DFT results

Task: estimate the r2SCAN meta-GGA result for In$_{2}$Ra$_{3}$O$_{5}$Cl$_{2}$ (space group I4/mmm).
Answer: m$_{h}$ (∥ ab) 0.62 m₀

Q: What does r²SCAN+rVV10 with HSE06 band edges give for F on Se's site in trigonal Se (space group P3121)?
A: The unpaired-spin count for q = +1 is 0.00, the unpaired-spin count for q = 0 is 1 and the unpaired-spin count for q = -1 is 0.00.

Task: estimate the r2SCAN meta-GGA result for H at an interstitial site ($\mathrm{H_{i}}$) in Ti$_{3}$HfN$_{2}$ (space group Amm2).
Answer: single-atom hydrogen binding energy in the host 0.48 eV, partial atomic volume of a single added H atom 0.4 Å^3 and change in total magnetic moment of the cell on adding one H atom 0.00 μB

Q: What does HSE06 hybrid DFT give for Ag$_{2}$SiSe$_{3}$ (space group P2$_{1}$/c) (ε_[010] = -1.2%, uniaxial)?
A: The min. optical phonon freq. at Γ (imag. as negative) is 22.08 cm-1.

Q: What does r2SCAN meta-GGA give for the L21 AlTiZr$_{2}$ (110) surface (7.2 Å thick layer)?
A: The electronic DOS in a window of about ±0.2 eV centered on the Fermi energy is 0.769 states/eV per atom, the spin polarization ratio near the Fermi energy is -15.52 % and the largest atomic spin magnetic moment is 1.741 μB.

Q: What does r2SCAN meta-GGA give for AuTa$_{4}$SiC$_{2}$ (space group P-6m2)?
A: The Ta–C nearest-neighbor distance is 2.17 Å, the Ta–Si nearest-neighbor distance is 2.63 Å and the Ta–Au nearest-neighbor distance is 2.88 Å.

Task: estimate the r²SCAN+U result for monoclinic Ba2Mn(HPO4)2(H2PO4)2 (space group P21/c).
Answer: average volume of barium atoms by Bader partitioning 24.1 Å^3, average volume of manganese atoms by Bader partitioning 10.3 Å^3, average volume of hydrogen atoms by Bader partitioning 1.3 Å^3, average volume of phosphorus atoms by Bader partitioning 2.8 Å^3 and average volume of oxygen atoms by Bader partitioning 15.7 Å^3

Task: estimate the SevenNet-0 (machine-learned potential) result for CdNiPtTi (space group I-4m2) (remark: doubtful: it relaxed to a cell whose proportions differ from the given one's by over 8%).
Answer: elastic tensor component C$_{44}$ 39.60 GPa, Poisson's ratio (Hill) 0.437, polycrystalline longitudinal sound velocity 3.914 km/s, isotropic aggregate V$_{S}$ 1.306 km/s and Debye temperature Θ$_{D}$ from the average sound velocity 177.1 K